First-principles data

| compound | space group | system | functional | remark | result |
|---|---|---|---|---|---|
| a-Sb50Se33As17 | - | - | r2SCAN+rVV10 | a learned potential made the glass | harmonic phonon specific heat at 500 K 0.247 J g⁻¹ K⁻¹; harmonic phonon specific heat at 600 K 0.248 J g⁻¹ K⁻¹ |
| RaO | P63/mmc | - | DD-r2SCANH | - | strong-absorption onset (α = 10 μm⁻¹) 5.045 eV; R at 589 nm 11.21 %; RI at 589 nm 2.007; extinction coefficient k at 589 nm 0.000; RI at 193 nm 2.551; extinction coefficient k at 193 nm 0.629 |
| PbO on InSe | - | - | r2SCAN+rVV10 with HSE06 band edges | - | CBM of PbO relative to InSe 2.12 eV |
| Li3NO8Ta3 | P1 | pair in the middle configuration | HSE | - | lattice parameter a 6.214 angstrom; lattice constant b 7.966 angstrom; lattice constant c 8.278 angstrom; minimum distance between the two nitrogen atoms 3.292 angstrom |
| Ag5In2Sr | Immm | - | r²SCAN | - | ε_1 at 633 nm -18; absorptive part ε_2 of the complex permittivity for 633 nm light 12 |
| rhombohedral CNi3 | - | - | r²SCAN | - | ratio of absorption cross-section to particle volume for a small sphere suspended in water at wavelengths of 400 to 700 nm 16 μm²/μm³; ratio of absorption cross-section to particle volume for a small sphere suspended in water at wavelengths of 700 to 1350 nm 5.8 μm²/μm³ |
| Al2C2Nb3Zr | P3m1 | - | r²SCAN | - | stiffness matrix element C11 316 GPa; stiffness matrix element C12 88.3 GPa; stiffness matrix element C13 109 GPa; stiffness matrix element C33 291 GPa; stiffness matrix element C44 133 GPa; stiffness matrix element C14 -0.8 GPa |
| AuBiCu4 | F-43m | - | r²SCAN | - | color coordinate L* 84; CIELAB a* 1; b* (CIELAB color) 4; CIELAB chroma C* 4 |
| Sr2CaMoO6 | P21/c | O vacancy, site 4e at 0.36 0.23 0.05, in the growth that favours it most | r2SCAN with HSE06 band edges | further charges may be stable | charge-state +2 formation energy (E_F at the VB maximum) -5.33 eV; charge-state +1 formation energy (E_F at the VB maximum) -2.68 eV |
| YMg3Cu | Cmmm | - | r²SCAN | - | interband ε_2 at 0.5 eV 82; interband ε_2 at 0.75 eV 51; interband ε_2 at 1 eV 46; interband ε_2 at 1.25 eV 42; interband ε_2 at 1.5 eV 29; interband ε_2 at 2 eV 15 |
| AuIn3Mg12 | P4/mmm | - | r²SCAN | - | interband ε_2 at 3 eV 6.4; interband ε_2 at 5 eV 1.4 |
| xenotime O4PY | I41/amd | C-on-O substitution, at the chemical potential limit most favorable to the defect | r2SCAN with HSE06 band edges | further charges may be stable | charge-state +1 formation energy (E_F at the VB maximum) 2.66 eV; charge-state 0 formation energy (E_F at the VB maximum) 4.34 eV; charge-state -1 formation energy (E_F at the VB maximum) 8.48 eV; charge-state -2 formation energy (E_F at the VB maximum) 13.72 eV |